First-principles data

* MnNiPd in I4mm: r2SCAN total spin moment per formula unit 0.00 μB
* In5Zr2Mg in Pbam, orthorhombic: r2SCAN total spin moment per formula unit 0.00 μB
* Mn2DyO6 in P-31m, trigonal: r2SCAN (remark: 4f moments left out) net magnetic moment per formula unit 5.00 μB
* AlMn6Ti4Ge in R-3m, rhombohedral: r2SCAN net moment per formula unit 0.00 μB
* AuYO2 in P63/mmc, hexagonal: HSE06 total magnetic moment per formula unit 0.00 μB
* CoRh4 in C2/m, monoclinic: r2SCAN (remark: another spin order may be lower) magnetic moment 2.99 μB/formula unit
* Sn2CdAs2 in R-3m, rhombohedral: r2SCAN+rVV10 net moment 0.00 μB per formula unit
* NbMnAs2 in P-3m1, trigonal: PBE (remark: another spin order may be lower) total magnetic moment 2.91 μB per formula unit
* nickel(III) oxyhydroxide (NiO(OH)) in Cm, monoclinic: r2SCAN+U+rVV10 magnetic moment 1.0 μB/formula unit
* La2Mn2O3S2 in I4/mmm: r2SCAN magnetic moment 0.00 μB/formula unit
* Ba2Cu3MgF14 in P-1: r2SCAN magnetic moment per formula unit 0.00 μB
* PtMn3 in Pm-3n, cubic: PBEsol (remark: not the ground state) magnetic moment 1.39 μB per formula unit